Within r2SCAN, LaFeNi₂ (space group No. 194) is found to have an avg. Bader vol. (La) of 23.0 Å³, an avg. Bader vol. (Fe) of 16.1 Å³ and an avg. Bader vol. (Ni) of 16.2 Å³.
Within PBEsol, Mg₃Ta₂O₈ (space group No. 166) (remark: doubtful) is found to have a hole conductivity effective mass (directional harmonic mean) of 2.427 m0.
Ca₂IrCu (space group No. 123) was studied in r2SCAN, where its density of states at the Fermi level equals 0.27 per eV per atom.
AgAu4I4Cl (space group I212121) was studied in HSEsol, where its static dielectric constant equals 6.4.
the scheelite-type PrAsO₄ (001) surface (5.7 Å film) was studied in r2SCAN (remark: doubtful: the cell isn't fully relaxed), where its γ_surf equals 0.68 J m-2.
Mg₂InTaO₆ (space group No. 146) was studied in r2SCAN, where its F_vib(50 K) equals 69 meV/atom, its F_vib(100 K) equals 68 meV/atom, its F_vib(200 K) equals 61 meV/atom, its F_vib(298 K) equals 46 meV/atom, its F_vib(600 K) equals -34 meV/atom and its F_vib(1000 K) equals -195 meV/atom.
Rb2CaThSe4 (space group P2/m) was studied in r2SCAN+rVV10, where its electric field gradient (EFG) Vzz at calcium nuclei equals 0.88 ×10²¹ V/m², its (Vxx − Vyy)/Vzz at the Ca site equals 0.24, its abs(CQ) for Ca equals 0.867 MHz, its highest Ca NQR frequency equals 0.185 MHz, its electric field gradient (EFG) Vzz at thorium nuclei equals 15.8 ×10²¹ V/m² and its (Vxx − Vyy)/Vzz at the Th site equals 0.97.
CaMg₃SiN₄ (space group No. 88) was studied in r2SCAN shifted to the HSE06 gap, where its long-wavelength refractive index equals 2.09, its high-frequency dielectric constant equals 4.37, its index of refraction at 589 nm equals 2.16, its Δn (long-wavelength limit) equals 0.056, its birefringence at 589 nm equals 0.069 and its Abbe number equals 23.
Within r2SCAN+U, NiCrO4·H2O (space group C2/c) is found to have an effective mass of electrons at an angle of 2° to [101] of 3.4 m0, an electron effective mass along b of 3.7 m0 and an effective mass of electrons at an angle of 9° to [101̄] of 4.9 m0.
VO(OH)₂ (space group No. 15) (at 600 K) was studied in r2SCAN+U+rVV10, where its median speed of the phonons responsible for heat conduction along the hardest heat-flow direction equals 2.4 km/s and its median relaxation time τ of the heat carriers in the most thermally resistive direction equals 4.5 ps.
Within r2SCAN, Y₂Zn₂Ga (space group No. 12) is found to have an absorption cross section per unit volume of a small sphere in water from 400 to 700 nm of 21 μm²/μm³ and an absorption cross section per unit volume of a small sphere in water from 700 to 1350 nm of 6.1 μm²/μm³.
Within r2SCAN, BaSr3O4 (space group Cmmm) is found to have a density-of-states mass of conduction electrons of 0.67 m0, an effective DOS Nc (T = 300 K) of 1.4e+19 per cm³, an energy of the next conduction band above the lowest one of 0.09 eV, an effective mass (holes) of 1.6 m0, a hole density-of-states effective mass of 3.1 m0 and an effective density of states in the valence band at 300 K of 1.4e+20 per cm³.
Within r2SCAN, Na₂In₂(HPO₄)₄·H₂O (space group No. 2) is found to have a ΔHf of -1.98 eV per atom.
VFe₂B₄ (space group No. 71) was studied in r2SCAN (remark: metallic, and in good metals electrons carry most of the heat), where its ratio of bulk modulus to shear modulus equals 1.21, its longitudinal speed of sound equals 9.14 km/s, its transverse wave speed cT equals 5.74 km/s, its mean acoustic wave velocity equals 6.32 km/s, its Debye characteristic temperature equals 942 K and its minimum lattice contribution to the thermal conductivity equals 2.9 W m-1 K-1.
Within r2SCAN+rVV10, TlTcH₂Cl₈ (space group No. 12) is found to have a compression modulus of 13 GPa.
Electrons in Cd(C2H6OS)2(SCN)2 (space group P-1) was studied in HSE06 + spin-orbit coupling, where its max. power factor/τ (T = 300 K) equals 10 ×10¹⁰ W/(m K² s), its max. power factor/τ (T = 600 K) equals 16 ×10¹⁰ W/(m K² s) and its max. power factor/τ (T = 900 K) equals 20 ×10¹⁰ W/(m K² s).